First-principles data

crystal & symmetry & functional & result \\
\hline
BaAgCrTe$_3$ & P2$_1$/m & r²SCAN+rVV10 & stiffness matrix element C$_{46}$ -2.9 GPa \\
Ni9Ga2Te & P4/mmm & r²SCAN & stiffness matrix element C$_{11}$ 286 GPa; stiffness matrix element C$_{12}$ 139 GPa; stiffness matrix element C$_{13}$ 149 GPa; stiffness matrix element C$_{33}$ 260 GPa; stiffness matrix element C$_{44}$ 98.0 GPa; stiffness matrix element C$_{66}$ 95.8 GPa \\
Ca$_4$RhCu & C2/c & r²SCAN & stiffness matrix element C$_{44}$ 12.2 GPa; stiffness matrix element C$_{55}$ 16.4 GPa; stiffness matrix element C$_{66}$ 6.2 GPa; stiffness matrix element C$_{15}$ 3.5 GPa; stiffness matrix element C$_{25}$ 2.7 GPa; stiffness matrix element C$_{35}$ -3.8 GPa \\
Au1 N1 Sc3 & Imma & r²SCAN & stiffness matrix element C$_{44}$ 70.6 GPa; stiffness matrix element C$_{55}$ 38.2 GPa; stiffness matrix element C$_{66}$ 76.8 GPa \\